Calculated properties

1. Na4P2S6 (C2/m, monoclinic), temperature: 300: PBEsol lattice thermal conductivity in its best direction at 300 K by the Boltzmann equation in PBEsol 1.20 W/(m K), lattice thermal conductivity in its worst direction at 300 K by the Boltzmann equation in PBEsol 0.83 W/(m K), ratio of the best direction's lattice thermal conductivity to the worst's at 300 K by the Boltzmann equation in PBEsol 1.45, mean lattice thermal conductivity with one isotope of each element at 300 K by the Boltzmann equation in PBEsol 1.08 W/(m K), mean width of the phonons, as a share of their frequency, at 300 K by the Boltzmann equation in PBEsol 5.0 %, free path beyond which half of the heat is carried at 300 K by the Boltzmann equation in PBEsol 7.8 nm